## LiMg(NH3)2(BH4)3 [P63/m]
r2SCAN results
V$_{zz}$(Li): 0.00 ×10²¹ V/m²
V$_{zz}$(Mg): -3.19 ×10²¹ V/m²
asymmetry parameter of the electric field gradient at Mg: 0.00
modulus of the magnesium nuclear quadrupole coupling e²Qq/h: 15.4 MHz
frequency of the uppermost Mg NQR line: 4.61 MHz
V$_{zz}$(B): 0.183 ×10²¹ V/m²

## Li$_4$PdHfO$_6$ [No. 5]
r2SCAN results
m$_h$ at 4° to the (001) plane normal: 2.5 m_0
hole effective mass at 4 degrees from the crystallographic a direction: 4.0 m_0
effective mass of holes in the b direction: 6.4 m_0

## Y$_4$ZnGe$_3$ [No. 123]
HISS results
computed electronic band gap: 0.0 eV

## Ba5Si2N6 [P212121], Ba vacancy, site 4a at 0.17 0.74 0.23
r2SCAN with HSE06 band edges results
E(-2/-1) - E$_{VBM}$: 0.93 eV
E$_{CBM}$ - E(-2/-1): 1.54 eV